{"compound": "Mo2SSe3", "space_group": "P-3m1", "method": "PBE+D3(BJ)", "cell volume (12 atoms) [Å³]": 229.2}
{"compound": "LiWO₂", "space_group": "C2/c", "method": "r²SCAN+U", "unit cell volume [Å³]": 157.4, "number of atoms in the cell": 16, "volume per atom [Å³]": 9.840}
{"compound": "TlYSe₂", "space_group": "R3̄m", "method": "DFT (PBEsol)", "volume of the conventional unit cell (hexagonal axes) [Å³]": 333.3, "number of atoms in the cell": 12, "volume per atom [Å³]": 27.78}
{"compound": "AgSn₂", "space_group": "I4/mmm", "method": "PET-OMat-S (machine-learned potential)", "conventional cell volume (Z = 2) [Å³]": 146.0}
{"compound": "Ni4B3", "space_group": "C2/c", "method": "r2SCAN meta-GGA", "unit cell volume (Z = 4) [Å³]": 233.5}
{"compound": "Pb₃SSe₂", "space_group": "C2/c", "method": "HSE06 hybrid DFT", "volume of the unit cell [Å³]": 682.8, "number of formula units Z": 4, "volume per atom [Å³]": 28.45}
{"compound": "Fe₃O(BO₃)₂", "space_group": "P1̄", "method": "r²SCAN+U", "volume of the unit cell (12 atoms) [Å³]": 154.2}
{"compound": "anti-ReO3 copper nitride", "method": "HSE06 hybrid DFT", "unit-cell volume [Å³]": 55.72, "number of formula units Z": 1, "volume per atom [Å³]": 13.93}